At the r2SCAN meta-GGA level, CdGaSbTe (R3m) shows a band gap's slope at 300 K (by vibrations at a fixed lattice) of -0.17 meV/K, a band gap's zero point shift (by vibrations at a fixed lattice) of -20 meV and a band gap's shift at 300 K (by vibrations at a fixed lattice) of -60 meV.
At the r2SCAN meta-GGA level, TiSn3O8 (Immm) shows a band gap's slope at 300 K (by vibrations at a fixed lattice) of -0.32 meV/K, a band gap's zero point shift (by vibrations at a fixed lattice) of -411 meV and a band gap's shift at 300 K (by vibrations at a fixed lattice) of -447 meV.
According to r2SCAN meta-GGA, Ca3MoO6 (R-3) has a band gap's slope at 300 K (by thermal expansion) of -0.06 meV/K, a band gap's zero point shift (by thermal expansion) of -16 meV and a band gap's shift at 300 K (by thermal expansion) of -26 meV.
According to r2SCAN meta-GGA, alpha-TeO2 has a band gap's slope at 300 K (by vibrations at a fixed lattice) of -0.80 meV/K, a band gap's zero point shift (by vibrations at a fixed lattice) of -413 meV and a band gap's shift at 300 K (by vibrations at a fixed lattice) of -562 meV.
According to r2SCAN meta-GGA, BS2 (P21/c) has a band gap's slope at 300 K (by vibrations at a fixed lattice) of -0.52 meV/K, a band gap's zero point shift (by vibrations at a fixed lattice) of -143 meV and a band gap's shift at 300 K (by vibrations at a fixed lattice) of -252 meV.
At the r2SCAN meta-GGA level, BaCuSi2P3 (P21/m) shows a band gap's slope at 300 K (by thermal expansion) of 0.16 meV/K, a band gap's zero point shift (by thermal expansion) of 20 meV and a band gap's shift at 300 K (by thermal expansion) of 53 meV.
At the r2SCAN meta-GGA level, 3R-MoSeS shows a band gap's slope at 300 K (by vibrations at a fixed lattice) of -0.18 meV/K, a band gap's zero point shift (by vibrations at a fixed lattice) of -36 meV and a band gap's shift at 300 K (by vibrations at a fixed lattice) of -70 meV.